{"compound": "Sc3Zr2TiN6", "space_group": "C2/m", "method": "r²SCAN", "energy above the hull (EAH) [meV atom⁻¹]": 28, "cohesive energy E_c [eV per atom]": 6.81, "electronic DOS g(E_F) [per eV per atom]": 0.28, "unrenormalized Sommerfeld coefficient γ_0 [mJ/(mol K²)]": 7.9, "ρ [g/cm^3]": 5.51}
{"compound": "Ba3SrAu", "space_group": "Cm", "method": "r²SCAN", "energy above the hull (EAH) [meV atom⁻¹]": 17, "cohesive energy E_c [eV per atom]": 2.61, "electronic DOS g(E_F) [per eV per atom]": 0.76, "unrenormalized Sommerfeld coefficient γ_0 [mJ/(mol K²)]": 8.95, "ρ [g/cm^3]": 4.53, "formation energy with SOC [eV per atom]": -0.342}
{"compound": "V3S", "space_group": "P42/nbc", "method": "r²SCAN", "energy above the hull (EAH) [meV atom⁻¹]": 32, "cohesive energy E_c [eV per atom]": 4.87, "electronic DOS g(E_F) [per eV per atom]": 0.63, "unrenormalized Sommerfeld coefficient γ_0 [mJ/(mol K²)]": 5.92, "ρ [g/cm^3]": 6.17}
{"compound": "TiRh4Zn2In", "space_group": "P4/mmm", "method": "r²SCAN", "energy above the hull (EAH) [meV atom⁻¹]": 0.0, "cohesive energy E_c [eV per atom]": 4.66, "electronic DOS g(E_F) [per eV per atom]": 0.21, "unrenormalized Sommerfeld coefficient γ_0 [mJ/(mol K²)]": 4.00, "ρ [g/cm^3]": 10.2}
{"compound": "Sc5Zr4N10", "space_group": "C2/m", "method": "r²SCAN", "energy above the hull (EAH) [meV atom⁻¹]": 45, "cohesive energy E_c [eV per atom]": 6.77, "electronic DOS g(E_F) [per eV per atom]": 0.12, "unrenormalized Sommerfeld coefficient γ_0 [mJ/(mol K²)]": 5.3, "ρ [g/cm^3]": 5.25}
{"compound": "AgPd2Te2", "space_group": "C2/m", "method": "r²SCAN", "energy above the hull (EAH) [meV atom⁻¹]": 111, "cohesive energy E_c [eV per atom]": 3.32, "electronic DOS g(E_F) [per eV per atom]": 0.70, "unrenormalized Sommerfeld coefficient γ_0 [mJ/(mol K²)]": 8.20, "ρ [g/cm^3]": 8.72, "formation energy with SOC [eV per atom]": -0.187}
{"compound": "Th2RhB10", "space_group": "Pbam", "method": "r²SCAN", "energy above the hull (EAH) [meV atom⁻¹]": 0.0, "cohesive energy E_c [eV per atom]": 6.75, "electronic DOS g(E_F) [per eV per atom]": 0.18, "unrenormalized Sommerfeld coefficient γ_0 [mJ/(mol K²)]": 5.3, "ρ [g/cm^3]": 8.17, "formation energy with SOC [eV per atom]": -0.654}
{"compound": "Sr2Zn4Ge3Si", "space_group": "P-4m2", "method": "r²SCAN", "energy above the hull (EAH) [meV atom⁻¹]": 20, "cohesive energy E_c [eV per atom]": 2.97, "electronic DOS g(E_F) [per eV per atom]": 0.20, "unrenormalized Sommerfeld coefficient γ_0 [mJ/(mol K²)]": 4.8, "ρ [g/cm^3]": 5.70}
{"compound": "Ba3Cu2Al9", "space_group": "Immm", "method": "r²SCAN", "energy above the hull (EAH) [meV atom⁻¹]": 96, "cohesive energy E_c [eV per atom]": 3.51, "electronic DOS g(E_F) [per eV per atom]": 0.27, "unrenormalized Sommerfeld coefficient γ_0 [mJ/(mol K²)]": 9.0, "ρ [g/cm^3]": 3.96}
{"compound": "Pt5GaSi", "space_group": "P4/mmm", "method": "r²SCAN", "energy above the hull (EAH) [meV atom⁻¹]": 30, "cohesive energy E_c [eV per atom]": 5.71, "electronic DOS g(E_F) [per eV per atom]": 0.45, "unrenormalized Sommerfeld coefficient γ_0 [mJ/(mol K²)]": 7.49, "ρ [g/cm^3]": 16.76, "formation energy with SOC [eV per atom]": -0.545}
{"compound": "Ti4GeN3", "space_group": "P6_3/mmc", "method": "r²SCAN", "energy above the hull (EAH) [meV atom⁻¹]": 10, "cohesive energy E_c [eV per atom]": 6.24, "electronic DOS g(E_F) [per eV per atom]": 0.45, "unrenormalized Sommerfeld coefficient γ_0 [mJ/(mol K²)]": 8.48, "ρ [g/cm^3]": 5.73}
{"compound": "Ca2FeO4", "space_group": "I4_1/acd", "method": "r2SCAN+U", "energy above the hull (EAH) [meV atom⁻¹]": 5, "electronic DOS g(E_F) [per eV per atom]": 0.10, "unrenormalized Sommerfeld coefficient γ_0 [mJ/(mol K²)]": 1.61, "ρ [g/cm^3]": 3.99}
{"compound": "In3O4", "space_group": "Fd-3m", "method": "r²SCAN", "energy above the hull (EAH) [meV atom⁻¹]": 117, "cohesive energy E_c [eV per atom]": 4.30, "electronic DOS g(E_F) [per eV per atom]": 0.19, "unrenormalized Sommerfeld coefficient γ_0 [mJ/(mol K²)]": 3.08, "ρ [g/cm^3]": 6.82}
{"compound": "La3Mg2Ga", "space_group": "P-3m1", "method": "r²SCAN", "energy above the hull (EAH) [meV atom⁻¹]": 43, "cohesive energy E_c [eV per atom]": 3.29, "electronic DOS g(E_F) [per eV per atom]": 1.00, "unrenormalized Sommerfeld coefficient γ_0 [mJ/(mol K²)]": 14.10, "ρ [g/cm^3]": 5.01}
{"compound": "Ca2Zn12Al5", "space_group": "R-3m", "method": "r²SCAN", "energy above the hull (EAH) [meV atom⁻¹]": 32, "cohesive energy E_c [eV per atom]": 2.28, "electronic DOS g(E_F) [per eV per atom]": 0.23, "unrenormalized Sommerfeld coefficient γ_0 [mJ/(mol K²)]": 10.5, "ρ [g/cm^3]": 5.34}
{"compound": "Ba4CaMg", "space_group": "P4/mmm", "method": "r²SCAN", "energy above the hull (EAH) [meV atom⁻¹]": 22, "cohesive energy E_c [eV per atom]": 2.00, "electronic DOS g(E_F) [per eV per atom]": 0.95, "unrenormalized Sommerfeld coefficient γ_0 [mJ/(mol K²)]": 13.44, "ρ [g/cm^3]": 3.11}